Within r2SCAN, orthorhombic ZrIrZn2 (#59) is found to have a calculated band gap in the presence of spin-orbit coupling of 0.00 eV. Within r2SCAN, orthorhombic Lu7Te (#63) is found to have a calculated band gap in the presence of spin-orbit coupling of 0.00 eV. triclinic Sr8Au2P (#2) was studied in r2SCAN, where its calculated band gap in the presence of spin-orbit coupling equals 0.00 eV. Within r2SCAN, monoclinic Sr2Pt6GaGe (#12) is found to have a calculated band gap in the presence of spin-orbit coupling of 0.00 eV.